First-principles data

DFT-r2SCAN gives BaAu2Sn4 (P42/mnm) a distance to the convex hull of 116 meV/atom, a cohesive energy per atom of 3.47 eV per atom, a N(EF) of 0.48 per eV per atom, a bare linear specific-heat coefficient γb of 7.84 mJ/(mol K²), a volumetric mass density of 9.00 g/cc and a formation energy with SOC of -0.344 eV per atom.
DFT-r2SCAN predicts that LaPdO3 (Pnma) has a distance to the convex hull of 41 meV/atom, a cohesive energy per atom of 5.46 eV per atom, a N(EF) of 0.33 per eV per atom, a bare linear specific-heat coefficient γb of 3.95 mJ/(mol K²) and a volumetric mass density of 7.49 g/cc.
DFT-r2SCAN gives CaRhGa₄ (Pmma) a distance to the convex hull of 38 meV/atom, a cohesive energy per atom of 3.73 eV per atom, a N(EF) of 0.21 per eV per atom, a bare linear specific-heat coefficient γb of 3.00 mJ/(mol K²) and a volumetric mass density of 6.47 g/cc.
DFT-r2SCAN gives Mg₂RhIn₅ (Cmcm) a distance to the convex hull of 47 meV/atom, a cohesive energy per atom of 2.83 eV per atom, a N(EF) of 0.35 per eV per atom, a bare linear specific-heat coefficient γb of 6.64 mJ/(mol K²) and a volumetric mass density of 6.84 g/cc.